Computed values

We ran DFT-r2SCAN on CeCr$_2$Si$_2$C (100) in P4/mmm, no. 123 (top layer CrSi$_2$, then CeCrC) and found that its vacuum work function is 5.06 eV.
When Cr$_2$AlSi$_3$ (110) in P4mm, no. 99 is calculated with DFT-r2SCAN, the vacuum work function is 4.61 eV.